Computed values

Task: estimate the DFT (r2SCAN) result for Sr2Pd4Ge3Bi (space group P-4m2).
Answer: PDOS(E_F) of strontium 4d orbitals per eV per atom of Sr 0.37, PDOS(E_F) of palladium 4d orbitals per eV per atom of Pd 0.28, PDOS(E_F) of germanium 4s orbitals per eV per atom of Ge 0.056, PDOS(E_F) of germanium 4p orbitals per eV per atom of Ge 0.58, PDOS(E_F) of bismuth 6s orbitals per eV per atom of Bi 0.058 and PDOS(E_F) of bismuth 6p orbitals per eV per atom of Bi 0.38

Q: What does DFT (r2SCAN) give for NpRh2Si2 (space group I4/mmm)?
A: The PDOS(E_F) of neptunium 6d orbitals per eV per atom of Np is 0.69, the PDOS(E_F) of neptunium 5f orbitals per eV per atom of Np is 0.48, the PDOS(E_F) of rhodium 4d orbitals per eV per atom of Rh is 0.43 and the PDOS(E_F) of silicon 3p orbitals per eV per atom of Si is 0.25.

Task: estimate the DFT (r2SCAN) result for tetragonal Hf-Nb-Rh compound Hf₂Nb₂Rh (space group No. 139).
Answer: PDOS(E_F) of hafnium 5d orbitals per eV per atom of Hf 0.77, PDOS(E_F) of niobium 4d orbitals per eV per atom of Nb 1.03 and PDOS(E_F) of rhodium 4d orbitals per eV per atom of Rh 0.39

Task: estimate the DFT (r2SCAN) result for tetragonal Ag-Au-Bi compound AgAu₂Bi (space group No. 123).
Answer: PDOS(E_F) of silver 4d orbitals per eV per atom of Ag 0.044, PDOS(E_F) of gold 5d orbitals per eV per atom of Au 0.073, PDOS(E_F) of bismuth 6s orbitals per eV per atom of Bi 0.027 and PDOS(E_F) of bismuth 6p orbitals per eV per atom of Bi 0.54